Calculated properties

According to r²SCAN, GeTa3C3Sn in #38 has a lowest optical phonon at the zone centre (negative if imaginary) of 75.97 cm⁻¹. At the HSE06 level, In5CoLa in #123 shows a lowest optical phonon at the zone centre (negative if imaginary) of 63.61 cm⁻¹.